DFT results

Crystal  Symmetry  Functional  Result
AgCuGa4  P4/mmm  DFT-r2SCAN  conventional cell volume (6 atoms) 104.6 Å³
In7SbSe20  P1  r2SCAN+rVV10  conventional cell volume (Z = 1) 808.4 Å³